First-principles data

| formula | space group | method | remark | bulk over shear modulus | longitudinal sound speed [km/s] | transverse sound speed [km/s] | mean sound speed [km/s] | Debye temperature [K] | minimum lattice thermal conductivity [W/(m K)] |
|---|---|---|---|---|---|---|---|---|---|
| YZr2Al6 | P6/mmm | DFT (r2SCAN) | metallic, and in good metals electrons carry most of the heat | 1.33 | 6.93 | 4.24 | 4.68 | 524 | 1.2 |
| Ni3AuP8 | R-3 | DFT (r2SCAN) | metallic, and in good metals electrons carry most of the heat | 1.46 | 6.85 | 4.10 | 4.54 | 556 | 1.4 |
| YMg2Pt9 | P4/mmm | DFT (r2SCAN) | metallic, and in good metals electrons carry most of the heat | 2.52 | 4.27 | 2.18 | 2.44 | 289 | 0.76 |
| VCuZn2 | P4/mmm | DFT (r2SCAN) | metallic, and in good metals electrons carry most of the heat | 2.10 | 5.14 | 2.78 | 3.10 | 391 | 1.1 |
| Ti5CuZn4 | Pmma | DFT (r2SCAN) | metallic, and in good metals electrons carry most of the heat | 2.50 | 5.38 | 2.75 | 3.08 | 370 | 0.98 |
| TaZnAl | Imma | DFT (r2SCAN) | metallic, and in good metals electrons carry most of the heat | 1.32 | 5.78 | 3.55 | 3.92 | 474 | 1.2 |
| norsethite BaMg(CO3)2 | R-3c | DFT (r2SCAN) | - | 2.68 | 5.52 | 2.76 | 3.09 | 400 | 1.2 |
| CaAu3Ga | Pa-3 | DFT (r2SCAN) | metallic, and in good metals electrons carry most of the heat | 2.30 | 3.02 | 1.59 | 1.77 | 196 | 0.48 |
| HfTi3Sb2 | I4mm | DFT (r2SCAN) | metallic, and in good metals electrons carry most of the heat | 3.26 | 4.64 | 2.17 | 2.44 | 270 | 0.69 |
| Hf2Pd2In | P4/mbm | DFT (r2SCAN) | metallic, and in good metals electrons carry most of the heat | 2.52 | 4.33 | 2.20 | 2.47 | 276 | 0.68 |
| Zr3PdZn8 | R3m | DFT (r2SCAN) | metallic, and in good metals electrons carry most of the heat | 1.99 | 5.05 | 2.77 | 3.09 | 366 | 0.94 |
| NbPd4Pt4 | I4/mmm | DFT (r2SCAN) | metallic, and in good metals electrons carry most of the heat | 3.04 | 4.57 | 2.18 | 2.46 | 295 | 0.81 |
| Cs2FeCl4 | I4/mmm | r2SCAN+U+rVV10 | - | 3.07 | 3.05 | 1.45 | 1.63 | 155 | 0.34 |
| Ba2CaPt4Zn3 | P-4m2 | DFT (r2SCAN) | metallic, and in good metals electrons carry most of the heat | 4.45 | 3.05 | 1.27 | 1.44 | 152 | 0.39 |
| Ca5Si2Sb | I4/mcm | DFT (r2SCAN) | metallic, and in good metals electrons carry most of the heat | 1.28 | 5.63 | 3.48 | 3.84 | 377 | 0.76 |
| YPdGa5 | P4/mmm | DFT (r2SCAN) | metallic, and in good metals electrons carry most of the heat | 2.08 | 4.49 | 2.43 | 2.71 | 306 | 0.75 |
| ordered Ba0.5Sr2.5As2 | C2/m | r2SCAN+rVV10 | - | 1.96 | 3.65 | 2.01 | 2.24 | 208 | 0.41 |
| ordered Zr0.75Ti0.25Ru | Pmmm | DFT (r2SCAN) | metallic, and in good metals electrons carry most of the heat | 2.13 | 5.96 | 3.20 | 3.57 | 417 | 1.1 |
| Nb5VMo4 | P4/mmm | DFT (r2SCAN) | metallic, and in good metals electrons carry most of the heat | 3.02 | 5.60 | 2.68 | 3.02 | 352 | 0.94 |
| MgNiCo2O6 | P-1 | r2SCAN+U | - | 1.46 | 6.56 | 3.93 | 4.34 | 597 | 1.7 |
| CaScSb2 | R-3m | r2SCAN+rVV10 | metallic, and in good metals electrons carry most of the heat | 3.01 | 3.97 | 1.90 | 2.14 | 209 | 0.47 |
| HfWMn4 | F-43m | DFT (r2SCAN) | metallic, and in good metals electrons carry most of the heat | 1.28 | 4.62 | 2.86 | 3.15 | 383 | 0.96 |
| Sc2IrGa8 | P4/mmm | DFT (r2SCAN) | metallic, and in good metals electrons carry most of the heat | 2.24 | 4.54 | 2.40 | 2.68 | 311 | 0.79 |
| NbW2 | Fmmm | DFT (r2SCAN) | metallic, and in good metals electrons carry most of the heat | 2.37 | 5.19 | 2.70 | 3.02 | 353 | 0.91 |